Calculations on SrAs2O6 in P-31m, #162 with r2SCAN meta-GGA yield a convex hull distance ΔE_hull of 0.0 meV per atom, an E_coh per atom of 4.66 eV per atom and a volumetric mass density of 4.93 g/cm3.
Experiment gives LuVO4 (I41/amd) a band gap of 3.8 eV (single crystal). Calculations on zircon-type lutetium orthovanadate with HSE06 hybrid DFT yield a computed bandgap of 4.59 eV.
With SevenNet-0 (machine-learned potential), we obtain for NiO in Fm-3m (-0.8% biaxial strain in the (001) plane) (remark: not the ground state) a strain energy per atom of 1.008 meV per atom and an avg. in-plane stress (+ = tension) of -2.161 GPa.
With r2SCAN meta-GGA, we obtain for YAgAuZn in F-43m, #216 a real permittivity ε′ at 633 nm of -11 and an imaginary part of the dielectric constant at a wavelength of 633 nm of 8.0.
With r2SCAN+rVV10, we obtain for SnIrTe4 in C2/m, #12 a CIELAB lightness L* of 78, a CIELAB red-green coordinate a* of 0.00, a b* value of 1 and a C* value in CIELAB color space of 1.
With r2SCAN meta-GGA, we obtain for a neutral S vacancy defect (VS) in Na2ZnS2 in Ibam, #72 (S-rich) a defect formation energy of 3.42 eV.
With r2SCAN+rVV10, we obtain for the (010) surface of Cs3HgCl5 in Pnma (ending in Cs over Cl) a computed forbidden gap width at the crystal surface of 3.34 eV.
With HSE06 hybrid DFT, we obtain for a C dopant on a N site (CN) in beta-silicon nitride (remark: shallow levels aren't counted) a highest stable charge state q_max of 1 e and a most negative stable charge state of -1 e.
In experiments on LaNiO3 (R-3c), the Curie-Weiss temperature is -5 K (fit with temperature-independent susceptibility). With r2SCAN meta-GGA, we obtain for cubic LaNiO3 a Weiss temperature of 817 K.
Calculations on YMg6Ni6 in Immm, #71 with r2SCAN meta-GGA yield an unscreened free-electron (Drude) plasma energy of 3.74 eV, an unscreened plasma energy (minimum over polarisation directions) of 3.00 eV, a position of the lowest plasmon resonance of 12.33 eV, a localized surface plasmon resonance quality factor −ε1/ε2 at 633 nm of 0.64, a total solar absorptance of an opaque surface of 35 % and a luminous transmittance of a 10 nm thick film of 33 %.
With r2SCAN meta-GGA, we obtain for Tl3V5O14 in P31m, #157 a Kurtz–Perry effective second-harmonic generation coefficient dKP of 17.8 pm/V, a largest nonlinear optical coefficient d with fundamental and second harmonic polarised in the same direction of 22.1 pm/V and a Miller's delta of 0.286 pm/V.
With r2SCAN meta-GGA, we obtain for half-Heusler MnPdSb in F-43m, #216 an absorption cross section per unit volume of a small sphere in water from 400 to 700 nm of 13 μm²/μm³ and an absorption cross section per unit volume of a small sphere in water from 700 to 1350 nm of 16 μm²/μm³.